Computed values

CuCrTiO4 (space group P21) was studied in r2SCAN+U, where its ρ equals 5.17 g/cm3 and its energy above the convex hull of competing phases equals 128 meV/atom.
trigonal AgCoIrF₆ (silver cobalt iridium fluoride) (space group P-31c) was studied in r2SCAN+U, where its valence-band hole effective mass within the ab plane equals 8.7 m_0 and its hole effective mass along the c axis equals 6.6 m_0.
monoclinic Al₂Se₂S (space group C2/m) (at a temperature of 300 K) was studied in r2SCAN+rVV10, where its frequency below which phonons contribute 50% of κ_L equals 43 cm^-1 and its frequency below which phonons contribute 90% of κ_L equals 115 cm^-1.
triclinic C₁₂H₁₄O₂S (space group P-1) was studied in r2SCAN+rVV10 shifted to the HSE06 gap, where its direct absorption onset at α = 1 μm⁻¹ equals 4.50 eV, its calculated absorption onset energy minus bandgap equals 0.09 eV, its direct absorption onset at α = 10 μm⁻¹ equals 4.50 eV, its direct optical absorption coefficient α at λ = 589 nm equals 0.00 per μm and its ideal solar cell efficiency η (thickness L = 0.5 μm, direct absorption) equals 0.0 %.
Within r2SCAN, orthorhombic BaThS₃ (barium thorium sulfide) (space group Pnma) is found to have a total magnetic moment per atom of 0.00 Bohr magnetons per atom.
Hf10FeSb5 (space group I422) was studied in r2SCAN, where its Hf 5d electron count per atom (filled states) equals 3.2, its occupied Hf 5d band center relative to the Fermi level equals -2.00 eV, its Fe 3d electron count per atom (filled states) equals 6.7, its occupied Fe 3d band center relative to the Fermi level equals -2.41 eV, its Sb 5s electron count per atom (filled states) equals 1.4 and its occupied Sb 5s band center relative to the Fermi level equals -10.65 eV.
Within r2SCAN, monoclinic Au₆ZnSb (gold zinc antimonide) (space group C2/m) is found to have a C_abs/V of a small sphere in water (400–700 nm) of 16 μm²/μm³ and a C_abs/V of a small sphere in water (700–1350 nm) of 3.0 μm²/μm³.
orthorhombic C₄H₇AsO₂S₂ (space group Fdd2) was studied in r2SCAN+rVV10 shifted to the HSE06 gap, where its RI at 589 nm (along a) equals 2.06, its index of refraction for b-polarized light (589 nm) equals 2.00 and its refractive index at 589 nm for light polarized along c equals 1.93.